{"compound": "ZnIn2TeS3", "space_group": "P1, no. 1", "method": "r2SCAN + SOC", "intrinsic Seebeck coefficient along the direction of highest electrical conductivity at 900 K [uV/K]": -210, "S (undoped, second-best conducting axis, 900 K) [uV/K]": -594, "thermopower S at 900 K (undoped, direction of third-highest electrical conductivity) [uV/K]": -818}
{"compound": "CuInTeS", "space_group": "Cc, no. 9", "method": "r2SCAN + SOC", "remark": "The undoped crystal's own electrons and holes change the coefficient by 10 μV/K or more up to 10¹⁸ per cm³ at 600 K and up to 10¹⁹ at 900 K, and the second set's often at heavier doping and lower temperature too. Those values, of which some even have their sign reversed, hang on the gap, and on giving electrons and holes the same relaxation time. r2SCAN usually makes a gap too narrow. HSE06 gives these bands a gap of 1.00 eV", "intrinsic Seebeck coefficient along the direction of highest electrical conductivity at room temperature [uV/K]": -558, "intrinsic Seebeck coefficient along the direction of highest electrical conductivity at 600 K [uV/K]": -272, "intrinsic Seebeck coefficient along the direction of highest electrical conductivity at 900 K [uV/K]": -180, "S (undoped, second-best conducting axis, 300 K) [uV/K]": -551, "S (undoped, second-best conducting axis, 600 K) [uV/K]": -277, "S (undoped, second-best conducting axis, 900 K) [uV/K]": -185}
{"compound": "CaZnAsF", "space_group": "P4/nmm, no. 129", "method": "HSE06 + SOC", "thermopower S (undoped, a direction, 900 K) [uV/K]": -210, "undoped thermopower at 900 K with ∇T along c [uV/K]": -1129}
{"compound": "Hf3Ir5B2", "space_group": "P4/mbm, no. 127", "method": "r2SCAN + SOC", "remark": "The undoped crystal's own electrons and holes change the coefficient by 10 μV/K or more up to 10²¹ per cm³ at 300 K, up to 10²¹ at 600 K and up to 10²¹ at 900 K, and the second set's often at heavier doping and lower temperature too. Those values, of which some even have their sign reversed, hang on the overlap, and on giving electrons and holes the same relaxation time. r2SCAN can close a real gap. HSE06 gives these bands no gap", "intrinsic S at room temperature [uV/K]": 0, "intrinsic S at 600 K [uV/K]": -2, "intrinsic S at 900 K [uV/K]": -4}
{"compound": "MgHfNi2Bi2", "space_group": "I-42d", "method": "HSE06 + SOC", "thermopower S (undoped, a direction, 300 K) [uV/K]": -31, "thermopower S (undoped, a direction, 600 K) [uV/K]": -1, "thermopower S (undoped, a direction, 900 K) [uV/K]": -3, "undoped thermopower at room temperature with ∇T along c [uV/K]": 319, "undoped thermopower at 600 K with ∇T along c [uV/K]": 115, "undoped thermopower at 900 K with ∇T along c [uV/K]": 73}
{"compound": "Ag2HgSiTeSe3", "space_group": "Cm", "method": "HSE06 + SOC", "intrinsic S at 600 K [uV/K]": -424, "intrinsic S at 900 K [uV/K]": -287}
{"compound": "SrAu2GeSe4", "space_group": "I222, no. 23", "method": "r2SCAN + SOC", "remark": "The undoped crystal's own electrons and holes change the coefficient by 10 μV/K or more up to 10¹⁸ per cm³ at 900 K, and the second set's often at heavier doping and lower temperature too. Those values hang on the gap, and on giving electrons and holes the same relaxation time. r2SCAN usually makes a gap too narrow. HSE06 gives these bands a gap of 1.11 eV", "thermopower S (undoped, a direction, 600 K) [uV/K]": -422, "thermopower S (undoped, a direction, 900 K) [uV/K]": -293, "Seebeck coefficient along b at zero doping and T = 600 K [uV/K]": -89, "Seebeck coefficient along b at zero doping and T = 900 K [uV/K]": -59, "undoped thermopower at 600 K with ∇T along c [uV/K]": 234, "undoped thermopower at 900 K with ∇T along c [uV/K]": 175}
{"compound": "K2Cu2GeS4", "space_group": "P2/c, no. 13", "method": "r2SCAN + SOC", "intrinsic Seebeck coefficient along the direction of highest electrical conductivity at 900 K [uV/K]": -852, "S (undoped, second-best conducting axis, 900 K) [uV/K]": -589}